Pt3PdLa2P4 [P-4m2, tetragonal] / r2SCAN meta-GGA (remark: metallic, and in good metals electrons carry most of the heat) / bulk/shear modulus ratio: 2.40 / P-wave velocity VP: 4.78 km/s / transverse acoustic velocity: 2.47 km/s / Debye sound velocity vD: 2.77 km/s / Debye characteristic temperature: 314 K / theoretical minimum κL: 0.79 W/(m K)
Sc3Ni [Immm] / BEEF-vdW / DOS within ~0.4 eV of EF: 1.125 states/eV per atom
GaRhMg2Ba [P4/mmm, tetragonal] / r2SCAN meta-GGA / imaginary dielectric function ε2 (interband only) at 0.5 eV: 11 / imaginary dielectric function ε2 (interband only) at 0.75 eV: 13 / imaginary dielectric function ε2 (interband only) at 1 eV: 8.4 / imaginary dielectric function ε2 (interband only) at 1.25 eV: 6.5 / imaginary dielectric function ε2 (interband only) at 1.5 eV: 7.8 / imaginary dielectric function ε2 (interband only) at 2 eV: 12
HgMg4S5 [R3m, rhombohedral], S-on-Hg antisite (S_Hg), in the growth that favours it most / r²SCAN with HSE06 band edges (remark: further charges may be stable) / defect formation energy of the +3 charge state for EF at the valence band edge: 1.65 eV / defect formation energy of the +2 charge state for EF at the valence band edge: 0.91 eV / defect formation energy of the +1 charge state for EF at the valence band edge: 1.04 eV / defect formation energy of the 0 charge state for EF at the valence band edge: 1.70 eV / defect formation energy of the -1 charge state for EF at the valence band edge: 3.24 eV / defect formation energy of the -2 charge state for EF at the valence band edge: 4.73 eV
Al4AgPt2Cu [Cmmm, orthorhombic] / LAK (remark: doubtful: it includes the strain energy of another functional's geometry) / formation energy from the elements: -0.49 eV atom⁻¹
Cu3SrO4 [Cmmm, orthorhombic] / PBEsol+SOC / theoretical electronic band gap: 0.00 eV
SnTi2Cu3Na6O12 [C2/m, monoclinic] / r²SCAN+U (remark: the magnetic order is undecided) / net magnetization: 0.12 Bohr magnetons per atom
Ca2InBiAs [P21/m] / r²SCAN+rVV10 / formation energy from the elements: -0.92 eV atom⁻¹
Al2Fe7Sc3 [R-3m, rhombohedral] / r2SCAN meta-GGA / net magnetization: 1.04 Bohr magnetons per atom
ScTiSbO6 [P-31c], F on O's site / r²SCAN with HSE06 band edges / unpaired-electron count n_unp at a net charge of +1: 0.00 / unpaired-electron count n_unp at a net charge of 0: 1 / unpaired-electron count n_unp at a net charge of -1: 0.00
Co5Fe3 [I4/mmm, tetragonal] / MEAM (force field) (remark: doubtful: it relaxed to a cell whose proportions differ from the given one's by over 8%) / isotropic shear modulus μ (Hill approximation): 81.87 GPa / E_Hill: 217.7 GPa / max. Γ phonon freq. (computed cell): 332.4 1/cm / alloy formation energy referenced to the Fm-3m phases of iron and cobalt: -67.52 meV atom⁻¹ / ν_VRH: 0.330 / longitudinal acoustic velocity (polycrystalline average): 6.203 km/s
Nb5Ta4 [P-3m1, trigonal] / HSE06 hybrid DFT (remark: doubtful: it includes the strain energy of another functional's geometry) / formation energy from the elements: 0.00 eV atom⁻¹
Ca4N2ClI [R-3m, rhombohedral], +1.2% biaxial strain in the (11-20) plane / r2SCAN meta-GGA / lowest zone-center optical phonon frequency (negative if imaginary): 60.49 1/cm
alumina [P21/c, monoclinic] / r2SCAN meta-GGA / convex hull distance ΔE_hull: 109 meV atom⁻¹ / crystal binding energy relative to isolated atoms: 6.34 eV atom⁻¹ / crystallographic density Dx: 3.22 g cm⁻³; vs expt.: Al2O3 (hexagonal, R-3c): density = 4 g/cm³; Al2O3 (phase not stated): cohesive energy = 3081.9 kJ/mol, or 6.3883 eV per atom (atomization enthalpy from thermochemical formation enthalpies)
TaIrRhZn [I-4m2] / r2SCAN meta-GGA / lowest zone-center optical phonon frequency (negative if imaginary): 134.0 1/cm
orthorhombic silicon disulfide, at 600 K / r²SCAN+rVV10 / frequency at which the normalised accumulated lattice thermal conductivity for 100 nm crystallites reaches 50%: 162 1/cm / frequency at which the normalised accumulated lattice thermal conductivity for 100 nm crystallites reaches 90%: 340 1/cm
Mg3BiN [Pm-3m], holes / HSE06 + SOC / max. power factor/τ (Seebeck magnitude ≥ 100 μV/K, T = 600 K): 12 ×10¹⁰ W/(m K² s) / max. power factor/τ (Seebeck magnitude ≥ 100 μV/K, T = 900 K): 23 ×10¹⁰ W/(m K² s)
Ca5B3O9F [Cm, monoclinic], F interstitial (F_i) / HSE06 hybrid DFT (remark: further charges may be stable) / trap level Et − Ev (0/1-): 1.03 eV / trap depth Ec − Et (0/1-): 5.01 eV
Pt3Ni2Cr [Cmmm, orthorhombic] / r2SCAN meta-GGA / shortest Ni–Pt distance: 2.62 angstrom / shortest Cr–Pt distance: 2.66 angstrom
Sc2Si3 [Fdd2, orthorhombic] / r2SCAN meta-GGA / absorption cross section per unit volume of a small sphere in water from 400 to 700 nm: 12 μm²/μm³ / absorption cross section per unit volume of a small sphere in water from 700 to 1350 nm: 4.1 μm²/μm³
Pt3NiGe2 [Ibam, orthorhombic] / r2SCAN meta-GGA / average Ni Bader charge: 0.07 e / average Pt Bader charge: -0.44 e / average Ge Bader charge: 0.62 e
SrZn2WN4 [I-42m], holes / r²SCAN + SOC / absolute Seebeck coefficient S(T = 900 K) at doping level N = 1e+18 cm⁻³: 826 μV K⁻¹ / absolute Seebeck coefficient S(T = 900 K) at doping level N = 1e+19 cm⁻³: 628 μV K⁻¹ / absolute Seebeck coefficient S(T = 900 K) at doping level N = 1e+20 cm⁻³: 431 μV K⁻¹ / absolute Seebeck coefficient S(T = 900 K) at doping level N = 1e+21 cm⁻³: 245 μV K⁻¹
Mo4Nd2TlLiO16 [C2/c, monoclinic], substitutional N on the O site (N_O), site 8f at 0.15 0.17 0.04 / r²SCAN with HSE06 band edges (remark: 4f levels left out) / trap depth Ec − Et (3+/2+): 3.41 eV / trap level Et − Ev (2+/1+): 0.62 eV / trap depth Ec − Et (2+/1+): 3.20 eV / trap level Et − Ev (0/1-): 1.29 eV / trap depth Ec − Et (0/1-): 2.52 eV
amorphous SiAsTeS (atomic ratio Si:As:Te:S = 15:5:50:30) / r²SCAN with HSE06's shift (remark: a learned potential made the glass) / refractive index at 1550 nm: 3.359
BaAsSe2F [P-1] / r²SCAN+rVV10 / second-order elastic constant C24: 0.9 GPa / second-order elastic constant C25: 2.1 GPa / second-order elastic constant C26: 0.0 GPa / second-order elastic constant C34: 0.5 GPa / second-order elastic constant C35: 8.3 GPa / second-order elastic constant C36: 0.1 GPa
(2 1 1)-oriented Ni4MoAs2 surface [P42/mnm, tetragonal], no spin / r2SCAN meta-GGA / specific surface energy: 1.33 J/m²
Rh2DySi2 [I4/mmm, tetragonal] / r2SCAN meta-GGA / principal component of the electric field gradient at the rhodium site: -1.46 ×10²¹ V/m² / EFG asymmetry parameter η at the Rh site: 0.00 / principal component of the electric field gradient at the silicon site: 0.73 ×10²¹ V/m² / EFG asymmetry parameter η at the Si site: 0.00
InTe5 [Cm], (001) surface, ending in Te over In, Te and Te / r²SCAN+rVV10 / workfunction: 5.48 eV
Zr2LaNaN4 [R-3m, rhombohedral], temperature: 300, bands: hse06, carriers: electrons, doping: 19 / r²SCAN's bands fitted to HSE06's (with spin-orbit coupling) / E_CBM − E_VBM of the bands used (HSE06+SOC): 2.01 eV
CsPTeO5 [P-1, triclinic] / r²SCAN shifted to the HSE06 gap / n∞: 1.74 / high-frequency dielectric constant: 3.03 / refractive index at 589 nm: 1.77 / long-wavelength birefringence: 0.131 / double refraction for 589 nm light: 0.147 / Vd: 37
RuTl6O6 [R-3, rhombohedral] / r2SCAN meta-GGA / DOS at the Fermi level: 0.18 per eV per atom
Nb2EuRa3O9 [P-3m1, trigonal] / HSE06 hybrid DFT / theoretical electronic band gap: 0.62 eV